First-principles data

| Compound | Symmetry | Method | Result |
|---|---|---|---|
| Ni₃Cu | C2/m, monoclinic | DFT-r2SCAN | plasma energy ħω_p 6.38 eV; rms Fermi velocity ⟨v_F²⟩^(1/2) 4.40 ×10⁵ m/s; resistivity–mean free path product (ρλ) 6.88 ×10⁻¹⁶ Ω m²; lowest free-carrier plasma energy 5.89 eV; ω_p,max 6.81 eV; resistivity × MFP along the best axis 5.63 ×10⁻¹⁶ Ω m² |
| CrCo5Al4 | P4/mmm | DFT-r2SCAN | plasma energy ħω_p 3.01 eV; rms Fermi velocity ⟨v_F²⟩^(1/2) 3.21 ×10⁵ m/s; resistivity–mean free path product (ρλ) 20.7 ×10⁻¹⁶ Ω m²; lowest free-carrier plasma energy 2.66 eV; ω_p,max 3.18 eV; resistivity × MFP along the best axis 19.9 ×10⁻¹⁶ Ω m² |
| Cu3Cr4O12 | Im-3 | r2SCAN+U | plasma energy ħω_p 1.48 eV; rms Fermi velocity ⟨v_F²⟩^(1/2) 1.93 ×10⁵ m/s; resistivity–mean free path product (ρλ) 47.5 ×10⁻¹⁶ Ω m² |
| Ca2Ni3CuP4 | P-4m2 | DFT-r2SCAN | plasma energy ħω_p 4.02 eV; rms Fermi velocity ⟨v_F²⟩^(1/2) 5.40 ×10⁵ m/s; resistivity–mean free path product (ρλ) 17.2 ×10⁻¹⁶ Ω m²; lowest free-carrier plasma energy 2.93 eV; ω_p,max 4.46 eV; resistivity × MFP along the best axis 13.8 ×10⁻¹⁶ Ω m² |
| Ca2NiSn2 | Pmmn | DFT-r2SCAN | plasma energy ħω_p 2.77 eV; rms Fermi velocity ⟨v_F²⟩^(1/2) 3.94 ×10⁵ m/s; resistivity–mean free path product (ρλ) 28.0 ×10⁻¹⁶ Ω m²; lowest free-carrier plasma energy 1.23 eV; ω_p,max 3.80 eV; resistivity × MFP along the best axis 15.2 ×10⁻¹⁶ Ω m² |
| Sr₅Ag₂Zn | I4/mcm, tetragonal | DFT-r2SCAN | plasma energy ħω_p 2.38 eV; rms Fermi velocity ⟨v_F²⟩^(1/2) 3.75 ×10⁵ m/s; resistivity–mean free path product (ρλ) 34.4 ×10⁻¹⁶ Ω m²; lowest free-carrier plasma energy 2.25 eV; ω_p,max 2.44 eV; resistivity × MFP along the best axis 32.5 ×10⁻¹⁶ Ω m² |
| Sc₃Ir₄P₄ | Immm, orthorhombic | DFT-r2SCAN | plasma energy ħω_p 3.36 eV; rms Fermi velocity ⟨v_F²⟩^(1/2) 4.49 ×10⁵ m/s; resistivity–mean free path product (ρλ) 21.1 ×10⁻¹⁶ Ω m²; lowest free-carrier plasma energy 2.10 eV; ω_p,max 3.92 eV; resistivity × MFP along the best axis 16.4 ×10⁻¹⁶ Ω m² |
| YRhCu₂ | I4/mmm, tetragonal | DFT-r2SCAN | plasma energy ħω_p 4.10 eV; rms Fermi velocity ⟨v_F²⟩^(1/2) 6.40 ×10⁵ m/s; resistivity–mean free path product (ρλ) 19.7 ×10⁻¹⁶ Ω m²; lowest free-carrier plasma energy 4.03 eV; ω_p,max 4.23 eV; resistivity × MFP along the best axis 18.1 ×10⁻¹⁶ Ω m² |
| Ca₃Pd₂Sn₃ | C2/m, monoclinic | DFT-r2SCAN | plasma energy ħω_p 4.00 eV; rms Fermi velocity ⟨v_F²⟩^(1/2) 5.98 ×10⁵ m/s; resistivity–mean free path product (ρλ) 20.2 ×10⁻¹⁶ Ω m²; lowest free-carrier plasma energy 3.54 eV; ω_p,max 4.80 eV; resistivity × MFP along the best axis 15.8 ×10⁻¹⁶ Ω m² |
| ZnInSn₂ | P4/mmm, tetragonal | DFT-r2SCAN | plasma energy ħω_p 9.28 eV; rms Fermi velocity ⟨v_F²⟩^(1/2) 13.2 ×10⁵ m/s; resistivity–mean free path product (ρλ) 7.96 ×10⁻¹⁶ Ω m²; lowest free-carrier plasma energy 8.21 eV; ω_p,max 9.77 eV; resistivity × MFP along the best axis 7.26 ×10⁻¹⁶ Ω m² |
| La5AuS4 | C2/m | r2SCAN+rVV10 | plasma energy ħω_p 2.44 eV; rms Fermi velocity ⟨v_F²⟩^(1/2) 2.86 ×10⁵ m/s; resistivity–mean free path product (ρλ) 26.0 ×10⁻¹⁶ Ω m²; lowest free-carrier plasma energy 1.91 eV; ω_p,max 2.81 eV; resistivity × MFP along the best axis 20.8 ×10⁻¹⁶ Ω m² |
| AgAu₅ | P4/mmm, tetragonal | DFT-r2SCAN | plasma energy ħω_p 8.49 eV; rms Fermi velocity ⟨v_F²⟩^(1/2) 13.5 ×10⁵ m/s; resistivity–mean free path product (ρλ) 9.57 ×10⁻¹⁶ Ω m²; lowest free-carrier plasma energy 8.02 eV; ω_p,max 8.73 eV; resistivity × MFP along the best axis 9.06 ×10⁻¹⁶ Ω m² |
| La2Co2Ga2N | C2/m | DFT-r2SCAN | plasma energy ħω_p 1.66 eV; rms Fermi velocity ⟨v_F²⟩^(1/2) 2.53 ×10⁵ m/s; resistivity–mean free path product (ρλ) 48.8 ×10⁻¹⁶ Ω m²; lowest free-carrier plasma energy 0.97 eV; ω_p,max 2.19 eV; resistivity × MFP along the best axis 30.1 ×10⁻¹⁶ Ω m² |
| Ti₅GeSb₂ | I4/mcm, tetragonal | DFT-r2SCAN | plasma energy ħω_p 2.33 eV; rms Fermi velocity ⟨v_F²⟩^(1/2) 2.12 ×10⁵ m/s; resistivity–mean free path product (ρλ) 21.2 ×10⁻¹⁶ Ω m²; lowest free-carrier plasma energy 1.90 eV; ω_p,max 3.01 eV; resistivity × MFP along the best axis 14.0 ×10⁻¹⁶ Ω m² |
| Nb₄BBi₂ | I4/m, tetragonal | DFT-r2SCAN | plasma energy ħω_p 2.70 eV; rms Fermi velocity ⟨v_F²⟩^(1/2) 4.16 ×10⁵ m/s; resistivity–mean free path product (ρλ) 29.0 ×10⁻¹⁶ Ω m²; lowest free-carrier plasma energy 2.51 eV; ω_p,max 3.05 eV; resistivity × MFP along the best axis 23.7 ×10⁻¹⁶ Ω m² |
| PaReAl₂ | P2₁/m, monoclinic | DFT-r2SCAN | plasma energy ħω_p 2.32 eV; rms Fermi velocity ⟨v_F²⟩^(1/2) 2.56 ×10⁵ m/s; resistivity–mean free path product (ρλ) 24.9 ×10⁻¹⁶ Ω m²; lowest free-carrier plasma energy 1.94 eV; ω_p,max 2.59 eV; resistivity × MFP along the best axis 21.0 ×10⁻¹⁶ Ω m² |
| PdAu₃Zn₂ | C2/m, monoclinic | DFT-r2SCAN | plasma energy ħω_p 6.62 eV; rms Fermi velocity ⟨v_F²⟩^(1/2) 9.85 ×10⁵ m/s; resistivity–mean free path product (ρλ) 11.5 ×10⁻¹⁶ Ω m²; lowest free-carrier plasma energy 6.39 eV; ω_p,max 6.90 eV; resistivity × MFP along the best axis 10.9 ×10⁻¹⁶ Ω m² |
| Ba₃LaHf₂O₉ | P3̄m1, trigonal | DFT-r2SCAN | plasma energy ħω_p 1.16 eV; rms Fermi velocity ⟨v_F²⟩^(1/2) 1.14 ×10⁵ m/s; resistivity–mean free path product (ρλ) 47.0 ×10⁻¹⁶ Ω m²; lowest free-carrier plasma energy 1.04 eV; ω_p,max 1.36 eV; resistivity × MFP along the best axis 35.3 ×10⁻¹⁶ Ω m² |
| Sc₂ZrPd₄Ge₄ | Immm, orthorhombic | DFT-r2SCAN | plasma energy ħω_p 3.07 eV; rms Fermi velocity ⟨v_F²⟩^(1/2) 3.15 ×10⁵ m/s; resistivity–mean free path product (ρλ) 18.5 ×10⁻¹⁶ Ω m²; lowest free-carrier plasma energy 2.52 eV; ω_p,max 3.55 eV; resistivity × MFP along the best axis 16.4 ×10⁻¹⁶ Ω m² |
| ScPt₃ | P6₃/mmc, hexagonal | DFT-r2SCAN | plasma energy ħω_p 3.96 eV; rms Fermi velocity ⟨v_F²⟩^(1/2) 3.54 ×10⁵ m/s; resistivity–mean free path product (ρλ) 11.8 ×10⁻¹⁶ Ω m²; lowest free-carrier plasma energy 3.67 eV; ω_p,max 4.10 eV; resistivity × MFP along the best axis 10.9 ×10⁻¹⁶ Ω m² |
| Sc4FeAg3 | P4/mmm | DFT-r2SCAN | plasma energy ħω_p 4.63 eV; rms Fermi velocity ⟨v_F²⟩^(1/2) 4.33 ×10⁵ m/s; resistivity–mean free path product (ρλ) 11.2 ×10⁻¹⁶ Ω m²; lowest free-carrier plasma energy 3.92 eV; ω_p,max 4.95 eV; resistivity × MFP along the best axis 9.64 ×10⁻¹⁶ Ω m² |
| CuMnAsS4 | Imma | DFT-r2SCAN | plasma energy ħω_p 2.03 eV; rms Fermi velocity ⟨v_F²⟩^(1/2) 2.85 ×10⁵ m/s; resistivity–mean free path product (ρλ) 36.9 ×10⁻¹⁶ Ω m²; lowest free-carrier plasma energy 1.79 eV; ω_p,max 2.42 eV; resistivity × MFP along the best axis 27.9 ×10⁻¹⁶ Ω m² |
| BaMoRuP₂ | I4̄m2, tetragonal | DFT-r2SCAN | plasma energy ħω_p 3.20 eV; rms Fermi velocity ⟨v_F²⟩^(1/2) 3.71 ×10⁵ m/s; resistivity–mean free path product (ρλ) 19.0 ×10⁻¹⁶ Ω m²; lowest free-carrier plasma energy 0.79 eV; ω_p,max 3.88 eV; resistivity × MFP along the best axis 13.0 ×10⁻¹⁶ Ω m² |
| Hf₂ZrNi₂AuZn₃ | Amm2, orthorhombic | DFT-r2SCAN | plasma energy ħω_p 3.56 eV; rms Fermi velocity ⟨v_F²⟩^(1/2) 3.73 ×10⁵ m/s; resistivity–mean free path product (ρλ) 15.7 ×10⁻¹⁶ Ω m²; lowest free-carrier plasma energy 2.30 eV; ω_p,max 5.11 eV; resistivity × MFP along the best axis 8.31 ×10⁻¹⁶ Ω m² |
| BiWO2 | R-3m | r2SCAN+U | plasma energy ħω_p 5.77 eV; rms Fermi velocity ⟨v_F²⟩^(1/2) 12.8 ×10⁵ m/s; resistivity–mean free path product (ρλ) 19.7 ×10⁻¹⁶ Ω m²; lowest free-carrier plasma energy 1.08 eV; ω_p,max 7.02 eV; resistivity × MFP along the best axis 13.5 ×10⁻¹⁶ Ω m² |
| SrCu₂Ge₂ | I4/mmm, tetragonal | DFT-r2SCAN | plasma energy ħω_p 5.86 eV; rms Fermi velocity ⟨v_F²⟩^(1/2) 8.95 ×10⁵ m/s; resistivity–mean free path product (ρλ) 13.0 ×10⁻¹⁶ Ω m²; lowest free-carrier plasma energy 5.36 eV; ω_p,max 6.76 eV; resistivity × MFP along the best axis 10.6 ×10⁻¹⁶ Ω m² |
| Co₂PdGa₃ | P4/mmm, tetragonal | DFT-r2SCAN | plasma energy ħω_p 5.84 eV; rms Fermi velocity ⟨v_F²⟩^(1/2) 6.84 ×10⁵ m/s; resistivity–mean free path product (ρλ) 10.4 ×10⁻¹⁶ Ω m²; lowest free-carrier plasma energy 4.85 eV; ω_p,max 6.28 eV; resistivity × MFP along the best axis 8.80 ×10⁻¹⁶ Ω m² |
| LaNiAl₂ | Cmcm, orthorhombic | DFT-r2SCAN | plasma energy ħω_p 3.68 eV; rms Fermi velocity ⟨v_F²⟩^(1/2) 4.47 ×10⁵ m/s; resistivity–mean free path product (ρλ) 17.5 ×10⁻¹⁶ Ω m²; lowest free-carrier plasma energy 3.32 eV; ω_p,max 4.16 eV; resistivity × MFP along the best axis 13.9 ×10⁻¹⁶ Ω m² |
| Ba₂Ag₄In₃Sn | P4̄m2, tetragonal | DFT-r2SCAN | plasma energy ħω_p 4.04 eV; rms Fermi velocity ⟨v_F²⟩^(1/2) 5.57 ×10⁵ m/s; resistivity–mean free path product (ρλ) 18.2 ×10⁻¹⁶ Ω m²; lowest free-carrier plasma energy 1.70 eV; ω_p,max 4.80 eV; resistivity × MFP along the best axis 13.0 ×10⁻¹⁶ Ω m² |
| HfNi₁₂Al₃ | P4/mmm, tetragonal | DFT-r2SCAN | plasma energy ħω_p 2.85 eV; rms Fermi velocity ⟨v_F²⟩^(1/2) 2.52 ×10⁵ m/s; resistivity–mean free path product (ρλ) 19.7 ×10⁻¹⁶ Ω m²; lowest free-carrier plasma energy 2.15 eV; ω_p,max 3.14 eV; resistivity × MFP along the best axis 16.2 ×10⁻¹⁶ Ω m² |
| Mg₂IrSi | P6₃/mmc, hexagonal | DFT-r2SCAN | plasma energy ħω_p 5.19 eV; rms Fermi velocity ⟨v_F²⟩^(1/2) 10.1 ×10⁵ m/s; resistivity–mean free path product (ρλ) 19.0 ×10⁻¹⁶ Ω m²; lowest free-carrier plasma energy 0.97 eV; ω_p,max 6.32 eV; resistivity × MFP along the best axis 12.9 ×10⁻¹⁶ Ω m² |
| TaSi | P2₁3, cubic | DFT-r2SCAN | plasma energy ħω_p 4.44 eV; rms Fermi velocity ⟨v_F²⟩^(1/2) 6.38 ×10⁵ m/s; resistivity–mean free path product (ρλ) 16.2 ×10⁻¹⁶ Ω m² |